Calculated properties

| Formula | Symmetry | Method | Result |
|---|---|---|---|
| La4GeAsSe2 | P2/m, No. 10 | PBEsol | conventional cell volume (8 atoms) 226.6 Å³; volume per atom 28.33 Å³ |
| Ga16Co15Lu | Fm-3m, No. 225 | r2SCAN | conventional cell volume (128 atoms) 1560 Å³; volume per atom 12.19 Å³ |
| ZrNaAsO5 | C2/c, No. 15 | SevenNet-0 (machine-learned potential) | conventional cell volume (Z = 4) 462.0 Å³; volume per atom 14.44 Å³ |
| InBNAs | P-6m2 | r2SCAN+D3(BJ) | conventional cell volume 74.14 Å³; number of formula units Z 1 |
| Co6Fe | C2/m, No. 12 | r2SCAN | conventional cell volume (Z = 2) 155.1 Å³ |
| PtTe2 | P-3m1, No. 164 | r2SCAN | conventional cell volume (Z = 1) 78.18 Å³ |
| Ta2GeB | P63/mmc | SCAN | conventional cell volume (Z = 2) 115.4 Å³; volume per atom 14.42 Å³ |
| RuAg3Br8 | C222, No. 21 | r2SCAN+rVV10 | conventional cell volume 651.8 Å³; number of formula units Z 2; volume per atom 27.16 Å³ |
| Al4BeMgSi2N8 | Pm, No. 6 | r2SCAN | conventional cell volume 159.0 Å³; number of formula units Z 1 |
| W4Ta5Sb3 | P42/mmc, No. 131 | r2SCAN+rVV10 | conventional cell volume (24 atoms) 415.7 Å³; volume per atom 17.32 Å³ |
| Ta2N | P-3m1 | r2SCAN | conventional cell volume 40.05 Å³; number of atoms in the cell 3 |
| Pd8Si | C2/m, No. 12 | r2SCAN | conventional cell volume (Z = 4) 531.0 Å³ |
| Nb3B4 | Immm, No. 71 | PBEsol | conventional cell volume 144.1 Å³; number of atoms in the cell 14 |
| Ba6Ho3AlO12 | R-3 | HSE06 | conventional cell volume (hexagonal axes, 66 atoms) 1100 Å³; volume per atom 16.66 Å³ |
| InMgN | P4/nmm, No. 129 | r2SCAN | conventional cell volume 108.4 Å³; number of atoms in the cell 6 |
| Te2Se | P3m1, No. 156 | r2SCAN+D4 | conventional cell volume 91.38 Å³; number of formula units Z 1; volume per atom 30.46 Å³ |